- BaRhCuZn (space group R3m): r²SCAN T_c using a Morel–Anderson pseudopotential μ* of 0.10 0.24 K, T_c using a Morel–Anderson pseudopotential μ* of 0.16 0.00 K
- InRhLa (space group #189): r²SCAN T_c using a Morel–Anderson pseudopotential μ* of 0.10 4.2 K, T_c using a Morel–Anderson pseudopotential μ* of 0.16 2.4 K
- CuInSn (space group F-43m): PBEsol + SOC T_c using a Morel–Anderson pseudopotential μ* of 0.10 0.41 K, T_c using a Morel–Anderson pseudopotential μ* of 0.16 0.00 K
- GaMg₂ (space group #190): r²SCAN T_c using a Morel–Anderson pseudopotential μ* of 0.10 0.94 K, T_c using a Morel–Anderson pseudopotential μ* of 0.16 0.22 K
- Bi₄Sc₅Te (space group #87): PBEsol + SOC T_c using a Morel–Anderson pseudopotential μ* of 0.10 0.00 K, T_c using a Morel–Anderson pseudopotential μ* of 0.16 0.00 K
- Al₄GaAu₃La₂ (space group #115): PBEsol + SOC T_c using a Morel–Anderson pseudopotential μ* of 0.10 0.33 K, T_c using a Morel–Anderson pseudopotential μ* of 0.16 0.00 K
- ScGe₂ (space group #63): r²SCAN T_c using a Morel–Anderson pseudopotential μ* of 0.10 2.1 K, T_c using a Morel–Anderson pseudopotential μ* of 0.16 0.61 K
- Be₁₃Sr (space group #226): r²SCAN T_c using a Morel–Anderson pseudopotential μ* of 0.10 0.00 K, T_c using a Morel–Anderson pseudopotential μ* of 0.16 0.00 K
- AlB2-type TaB₂: PBEsol + SOC T_c using a Morel–Anderson pseudopotential μ* of 0.10 14 K, T_c using a Morel–Anderson pseudopotential μ* of 0.16 9.0 K
- SrMgPd (space group Pnma): r²SCAN T_c using a Morel–Anderson pseudopotential μ* of 0.10 0.00 K, T_c using a Morel–Anderson pseudopotential μ* of 0.16 0.00 K
- WRh3 (space group P63/mmc): r²SCAN T_c using a Morel–Anderson pseudopotential μ* of 0.10 1.1 K, T_c using a Morel–Anderson pseudopotential μ* of 0.16 0.16 K
- RuZr₆Sb₂ (space group #189): r²SCAN T_c using a Morel–Anderson pseudopotential μ* of 0.10 8.5 K, T_c using a Morel–Anderson pseudopotential μ* of 0.16 5.6 K